First-principles data

Y₂Ru₃Ge in R-3m, No. 166
functional: r2SCAN meta-GGA
CIE L*: 81
a*: 3
CIELAB b*: 5
chroma in the CIE L*a*b* colour space: 5

Y3Ni3Ga8 in C2/m
functional: r2SCAN meta-GGA
CIE L*: 79
a*: 1
CIELAB b*: 3
chroma in the CIE L*a*b* colour space: 3

SrPt3As in I4mm
functional: r2SCAN meta-GGA
CIE L*: 75
a*: 4
CIELAB b*: -2
chroma in the CIE L*a*b* colour space: 4

ScMgGe2 in P4/mmm
functional: r2SCAN meta-GGA
CIE L*: 83
a*: 1
CIELAB b*: 4
chroma in the CIE L*a*b* colour space: 4

Lu₄Ru₇Ge₆ in Im-3m, No. 229
functional: r2SCAN meta-GGA
CIE L*: 78
a*: 1
CIELAB b*: 6
chroma in the CIE L*a*b* colour space: 6

Cr₂FeZnN in P4/mmm, No. 123
functional: r2SCAN meta-GGA
CIE L*: 74
a*: 4
CIELAB b*: 2
chroma in the CIE L*a*b* colour space: 4

Ba₄Pt₂Ga₃ in C2/m, No. 12
functional: r2SCAN meta-GGA
CIE L*: 77
a*: -2
CIELAB b*: 10
chroma in the CIE L*a*b* colour space: 10

ZnMn₄S₈ in F-43m, No. 216
functional: r2SCAN meta-GGA
CIE L*: 63
a*: 2
CIELAB b*: -4
chroma in the CIE L*a*b* colour space: 4

ScZrCu in I4mm, No. 107
functional: r2SCAN meta-GGA
CIE L*: 81
a*: -2
CIELAB b*: 2
chroma in the CIE L*a*b* colour space: 3

MgCr₄S₈ in F-43m, No. 216
functional: r2SCAN meta-GGA
CIE L*: 60
a*: -3
CIELAB b*: -6
chroma in the CIE L*a*b* colour space: 7

YPdB₄ in I4/mmm, No. 139
functional: r2SCAN meta-GGA
CIE L*: 74
a*: 3
CIELAB b*: 10
chroma in the CIE L*a*b* colour space: 11

Au5In2Sb2 in P-1
functional: r2SCAN meta-GGA
CIE L*: 92
a*: 1
CIELAB b*: 2
chroma in the CIE L*a*b* colour space: 2